formula & space group & method & result \\
\hline
Zn$_2$TeSe & Cm & r2SCAN & unit cell volume 408.6 Å³; number of formula units Z 4 \\
PdMg$_5$ & P$\bar{6}$2m & PBEsol & unit cell volume 115.5 Å³; number of formula units Z 1 \\
Li$_2$TaNbO$_6$ & R$\bar{3}$ & r²SCAN+D3(BJ)-ATM & unit cell volume (hexagonal axes) 315.2 Å³; number of formula units Z 3 \\
Sc$_4$FeCoSi$_2$Ge$_2$ & Cm & PBEsol & unit cell volume (20 atoms) 321.1 Å³; volume per atom 16.06 Å³ \\